At the DFT-r2SCAN level, gallium(III) oxide (space group No. 206) shows a lowest optical-branch frequency at the BZ center (negative for an imaginary mode) of 144.7 cm-1, a mean electronic dielectric constant ε_∞ of 3.919, a directionally averaged long-wavelength refractive index of 1.980 and an extraordinary minus ordinary refractive index of 0.000. When Ga2O3 (C2/m) is measured, the electronic permittivity is 3.72 (square of refractive index). When Ga2O3 (β, C2/m) is measured, the refractive index is 1.95 (at 800 nm, approximate, anisotropy very small).
According to MACE-MPA-0 (machine-learned potential), Ta5Cr2 (space group No. 12) has a lowest optical-branch frequency at the BZ center (negative for an imaginary mode) of 84.63 cm-1.
At the DFT (LDA) level, tantalum(IV) sulfide (space group No. 166) (-2.4% biaxial strain in the (0001) plane) shows a lowest optical-branch frequency at the BZ center (negative for an imaginary mode) of 236.3 cm-1.
At the PET-OMAD-S (machine-learned potential) level, BiGaF6 (space group No. 148) (-1% biaxial strain in the (11-20) plane) shows a lowest optical-branch frequency at the BZ center (negative for an imaginary mode) of 97.56 cm-1.